DFT results

When Li<sub>Zn</sub> in stannite CZGeS (space group I-42m, No. 121) is calculated with r2SCAN with HSE06 band edges, the acceptor ionization energy (1-/0) is 0.09 eV and the (1-/0) charge transition level below the CBM is 1.55 eV.
We ran r2SCAN+rVV10 on P63mc BeO(11-20) on P42/mnm SnO2(100), fit 2 and found that its work of interfacial separation is 1.56 J/m², its shortest interatomic distance across the interface is 1.55 Å and its interface dipole barrier is -0.892 eV.
When the (11-24) surface of PaZnGa (space group P63/mmc) is calculated with r2SCAN, the surface energy σ is 1.46 J/m².
When LaHgO<sub>2</sub>Br (space group P2<sub>1</sub>/m, No. 11) is calculated with r2SCAN shifted to the HSE06 gap, the lowest photon energy with direct absorption coefficient α<sub>dir</sub> ≥ 1 μm⁻¹ is 4.13 eV, the calculated optical absorption onset relative to E<sub>g</sub> is 0.26 eV, the lowest photon energy with direct absorption coefficient α<sub>dir</sub> ≥ 10 μm⁻¹ is 5.02 eV, the direct absorption coefficient at 589 nm is 0.00 per μm and the maximum theoretical PV efficiency for a 0.5-micrometer-thick absorber (direct absorption only) is 0.0 %.
We ran r2SCAN on intermetallic La<sub>2</sub>MgPt<sub>3</sub>Ga<sub>4</sub> (space group P-4m2, No. 115) and found that its shortest Pt–Ga bond length is 2.50 Å, its shortest Mg–Ga bond length is 2.65 Å and its shortest La–Pt bond length is 3.27 Å.
We ran rVV10 on C<sub>6</sub>H<sub>3</sub>F<sub>3</sub> (space group C2/c, No. 15) (under 1.5 GPa) (remark: without LO-TO splitting) and found that its highest phonon wavenumber at q = 0 (without LO–TO splitting) is 3182 cm-1.
When an Au (111)/TaN-terminated Ta<sub>2</sub>N (11−21) (ε-Fe2N structure) stack is calculated with r2SCAN+rVV10, the work of separation (WoS) is 3.08 J/m² and the interfacial distance is 2.26 Å.
We ran r2SCAN+rVV10 on C<sub>12</sub>H<sub>32</sub>Br<sub>2</sub>CuO<sub>10</sub> (space group P-1, No. 2) and found that its hole mass along the b-axis is 2.4 m_e.
When the chromium molybdenum selenide CrMoSe<sub>4</sub> (space group P-6m2, No. 187) is calculated with r2SCAN+rVV10, the mean atomic volume is 20.4 Å^3/atom.
We ran HSE06 on intermetallic SrAgSn (space group P-6m2, No. 187) (remark: doubtful) and found that its average electron speed at the Fermi level is 9.674 10⁵ m/s.
We ran r2SCAN on intermetallic Sr<sub>2</sub>CaAu<sub>4</sub>Al<sub>3</sub> (space group P-4m2, No. 115) and found that its enthalpy of formation is -0.67 eV atom⁻¹.
When C<sub>18</sub>H<sub>20</sub>CoN<sub>4</sub>O<sub>6</sub> (space group P-1, No. 2) is calculated with r2SCAN+rVV10, the hole mass along an axis tilted 3° from [101] is 24 m_e.
We ran r2SCAN+rVV10 on RbRaAsS<sub>4</sub> (space group P2<sub>1</sub>/m, No. 11) and found that its EFG V<sub>zz</sub> (As) is 3.83 ×10²¹ V/m², its asymmetry parameter of the electric field gradient at As is 0.01, its size of the As NMR quadrupolar coupling C<sub>Q</sub> is 28.8 MHz and its frequency of the uppermost As NQR line is 14.4 MHz.
When a film of cubic Cu<sub>15</sub>Si<sub>4</sub> (110) on tetragonal InGaP<sub>2</sub> (112) [zincblende (110)] is calculated with r2SCAN+rVV10 (remark: this method failed a lab check: work of separation), the work of interfacial separation is 1.72 J/m².
When AgRhS2 (space group P3m1) is calculated with SevenNet-l3i5 (machine-learned potential), the frequency of the lowest Γ-point optical mode (negative values denote imaginary frequencies) is -38.36 cm-1.
When C<sub>12</sub>H<sub>15</sub>N<sub>3</sub>O (space group P-1, No. 2) is calculated with r2SCAN+rVV10, the energy separation between the two highest valence bands is 0.23 eV.
We ran r2SCAN+rVV10 on the calcium silver chloride CaAgCl<sub>3</sub> (space group C2/m, No. 12) and found that its conduction-band density-of-states effective mass is 0.59 m_e, its effective DOS N<sub>c</sub> (T = 300 K) is 1.1e+19 cm^-3, its CB1–CB2 separation is 1.94 eV, its hole mass is 8.9 m_e, its hole density-of-states effective mass is 15 m_e and its valence-band effective DOS at 300 K is 1.5e+21 cm^-3.
We ran r2SCAN on Pd5CdSb (space group P4/mmm) and found that its calculated density is 10.52 g/cm³, its energy relative to competing phases is 1 meV/atom, its cohesive energy per atom is 3.84 eV atom⁻¹ and its total density of states (TDOS) at E<sub>F</sub> is 0.28 per eV per atom.
When intermetallic Zr<sub>2</sub>AuIn (space group P4/mmm, No. 123) is calculated with r2SCAN, the zirconium 4d density of states at the Fermi energy per eV per zirconium atom is 1.13, the gold 5d density of states at the Fermi energy per eV per gold atom is 0.12, the indium 5s density of states at the Fermi energy per eV per indium atom is 0.024 and the indium 5p density of states at the Fermi energy per eV per indium atom is 0.18.
When V<sub>O</sub> in strontium tantalum oxide Sr<sub>4</sub>Ta<sub>2</sub>O<sub>9</sub> (space group P6<sub>3</sub>/m, No. 176) (Wyckoff site 12i, x = 0.08, y = 0.35, z = 0.6) is calculated with DD-RSH-CAM, the (2-/1-) charge transition level above the VBM is 6.76 eV and the (2-/1-) charge transition level below the CBM is 0.86 eV.
When Ru-99 Moessbauer spectrometry of intermetallic ScRu<sub>2</sub>In (space group Fm-3m, No. 225) is calculated with r2SCAN, the Ru IS vs. Ru metal is -0.51 mm/s and the nuclear quadrupole coupling constant of ruthenium is 0.00 mm/s.
When Sn<sub>In</sub> in gadolinium indium oxide Gd<sub>3</sub>InO<sub>6</sub> (space group Cmc2<sub>1</sub>, No. 36) (substitution level 1/4) is calculated with HSE06 (remark: doubtful: the cell isn't fully relaxed), the substitutional energy is 1.20 eV.
We ran r2SCAN on CaLaPd4In2 (space group P-6m2) and found that its mean net atomic charge of Ca from Bader analysis is 1.40 e, its mean net atomic charge of La from Bader analysis is 1.55 e, its mean net atomic charge of Pd from Bader analysis is -0.88 e and its mean net atomic charge of In from Bader analysis is 0.28 e.
When alpha-LiUO<sub>2</sub>(AsO<sub>4</sub>) is calculated with r2SCAN+rVV10, the mean atomic volume is 13.6 Å^3/atom.